Computed values

formula  space group  functional  reflectivity (450 nm) [%]  reflectivity (550 nm) [%]  reflectivity (633 nm) [%]  reflectivity (650 nm) [%]
YPt4Sn12  Im-3  DFT-r2SCAN  61  62  58  58